DFT results

Compound  Space group  Functional  L* value  CIE 1976 a* coordinate  CIE b*  C* value in CIELAB color space
La3GaBr3  Pm-3m  r2SCAN+rVV10  65  3  4  5